- CuAu-ordered Ga0.5Al0.5N [P-4m2, tetragonal], v_Ga center, at the chemical potential limit most favorable to the defect: r2SCAN with HSE06 band edges formation energy at the VBM for charge state +3 5.28 eV, formation energy at the VBM for charge state -2 11.51 eV, formation energy at the VBM for charge state -3 14.69 eV
- Hf2Zn [I4/mmm, tetragonal]: PBEsol + SOC a-axis plasma energy 4.6 eV, plasma frequency ωp along c 3.1 eV
- RhAu2Zn3 [P4/mmm]: PET-OMat-S (machine-learned potential) cell volume per atom 15 Å^3/atom
- amorphous Sn71Mg29 oxide: r2SCAN+rVV10 (remark: a learned potential made the glass) volumetric mass density 5.875 g cm⁻³, Young modulus 134.758 GPa, cation coordination number (mean) 5.650, avg. bond length 2.063 angstrom, energy of formation -2.015 eV/atom
- Ba2IrAuN [P4/mmm, tetragonal]: r2SCAN+rVV10 elastic constant C11 112 GPa, elastic constant C12 29.8 GPa, elastic constant C13 32.4 GPa, elastic constant C33 330 GPa, elastic constant C44 19.7 GPa, elastic constant C66 18.8 GPa
- CaMg5Rh6 [Immm, orthorhombic]: r²SCAN interband contribution to ε2 at 0.5 eV 55, interband contribution to ε2 at 0.75 eV 33, interband contribution to ε2 at 1 eV 20, interband contribution to ε2 at 1.25 eV 13, interband contribution to ε2 at 1.5 eV 9.7, interband contribution to ε2 at 2 eV 12
- Ca6SeS5 [C2/m, monoclinic], for T = 300 K: r²SCAN heat-carrier mean free path (median) 48 nm, κ-weighted median phonon speed 3.1 km/s, median lifetime of heat-carrying phonons 14 ps
- RbBr (100) on a K3P (0001) substrate: r2SCAN+rVV10 with HSE06 band edges hole barrier from RbBr into K3P -4.07 eV, electron barrier from K3P into RbBr 0.419 eV
- thallium(III) oxychloride [Pmmn, orthorhombic]: r2SCAN+rVV10 electron affinity of an isolated layer 6.38 eV, monolayer thickness between outermost atomic centers 5.84 angstrom, layer-to-layer distance in the crystal 8.10 angstrom, shortest distance between atoms in adjacent layers 3.61 angstrom
- Bi16Mg7ScO48 [Fmmm, orthorhombic]: r2SCANh ρ_calc 7.88 g cm⁻³, decomposition energy ΔEd (compound minus competing phases) 23 meV atom⁻¹
- La2MoO6 [P21/c]: HSE06 high-frequency dielectric constant 4.26, refractive index (RI) 2.06, birefringence magnitude 0.074, sub-bandgap reflectance 0.121, αe 16.8 Å³ per formula unit
- ErScS3 [Pnma, orthorhombic], for T = 600 K: r²SCAN cutoff frequency for 50% of the phonon heat transport 50 cm-1, cutoff frequency for 90% of the phonon heat transport 257 cm-1
- Ba2SrOs3O12 [R-3m, rhombohedral]: r²SCAN average Bader charge of Ba 1.66 e, average Bader charge of Sr 1.68 e, average Bader charge of Os 2.54 e, average Bader charge of O -1.05 e
- Cu2CdGeSe3S [Cm], (010) surface, ending in CuSe over CuSe, from the bulk band edges: r²SCAN E_vac − E_VBM 5.6 eV
- MnPdRuO6 [C2/c]: r2SCAN+U elastic constant C46 -16.4 GPa
- BaGaB4O8(OH)·H2O [P-1, triclinic]: r²SCAN E_f -2.3 eV/atom